Simulation summary

NiIr$_{2}$Zr (P4/mmm, no. 123) / GGA-PBEsol / incompressibility 259 GPa
simple cubic Sb / PBEsol+D3(BJ) / incompressibility 70 GPa; vs measured: Sb (R-3m): bulk modulus 38.3 GPa (298 K)
Hg$_{2}$Ge$_{2}$As$_{3}$P (C2, no. 5) / r²SCAN+rVV10 / incompressibility 67 GPa
Nb$_{2}$Sr$_{3}$O$_{7}$ (Cmcm, no. 63) / r²SCAN / incompressibility 155 GPa
YPtZn (P-62m) / r²SCAN / incompressibility 112 GPa
Ga$_{4}$Sb$_{3}$As (I$\bar{4}$2m, no. 121) / r²SCAN / incompressibility 57 GPa
TiOsTe (F-43m) / r²SCAN / incompressibility 174 GPa
Au$_{2}$PtMg$_{3}$Y$_{3}$ (P$\bar{6}$2m, no. 189) / r²SCAN / incompressibility 81 GPa
Al2GeO4 (Ama2) / r²SCAN / incompressibility 61 GPa
C$_{30}$H$_{26}$Cu$_{3}$N$_{4}$O$_{10}$ (P$\bar{1}$, no. 2) / r²SCAN+rVV10 / incompressibility 11 GPa
Al$_{8}$CoLa$_{2}$ (P4/mmm, no. 123) / r²SCAN / incompressibility 79 GPa
Ba2Sn3O8 (C2/m) / r²SCAN+U / incompressibility 106 GPa
InPd$_{4}$Cu (Cmmm, no. 65) / PET-OMat-S (machine-learned potential) / incompressibility 145 GPa
Ta3Nb8 (C2/m) / r²SCAN / incompressibility 182 GPa
Sn$_{5}$AsSe$_{4}$ (I4/m, no. 87) / r²SCAN+rVV10 / incompressibility 57 GPa
Pd3As2P4 (Pbca) / r²SCAN / incompressibility 111 GPa